Computed values

r²SCAN predicts that EuBr2 in Pnnm has a Λ at κ_cum/κL = 0.5 (r2SCAN phonon BTE, 300 K) of 4.5 nm and a relative weight of four-phonon processes in the scattering of heat-conducting phonons at 300 K (r2SCAN Boltzmann transport) of 26.0 %.
r²SCAN gives B₆Cs₄Sb₁₁ in R3, No. 146 a Λ at κ_cum/κL = 0.5 (r2SCAN phonon BTE, 300 K) of 22.5 nm and a relative weight of four-phonon processes in the scattering of heat-conducting phonons at 300 K (r2SCAN Boltzmann transport) of 12.0 %.
r²SCAN gives hexagonal GdInO₃ a Λ at κ_cum/κL = 0.5 (r2SCAN phonon BTE, 300 K) of 138.1 nm and a relative weight of four-phonon processes in the scattering of heat-conducting phonons at 300 K (r2SCAN Boltzmann transport) of 3.4 %.
r2SCAN+rVV10 gives Er2SiBr2 in P-3m1 a Λ at κ_cum/κL = 0.5 (r2SCAN phonon BTE, 300 K) of 34.1 nm and a relative weight of four-phonon processes in the scattering of heat-conducting phonons at 300 K (r2SCAN Boltzmann transport) of 11.7 %.
r²SCAN predicts that NiO₄Se in Cmcm, No. 63 has a Λ at κ_cum/κL = 0.5 (r2SCAN phonon BTE, 300 K) of 39.3 nm and a relative weight of four-phonon processes in the scattering of heat-conducting phonons at 300 K (r2SCAN Boltzmann transport) of 3.9 %.
r²SCAN predicts that O₅Si₂Sr in Cmce, No. 64 has a Λ at κ_cum/κL = 0.5 (r2SCAN phonon BTE, 300 K) of 25.4 nm, an isotopically pure average lattice thermal conductivity at 300 K (r2SCAN, BTE) of 6.10 W/(m K) and a relative weight of four-phonon processes in the scattering of heat-conducting phonons at 300 K (r2SCAN Boltzmann transport) of 5.9 %.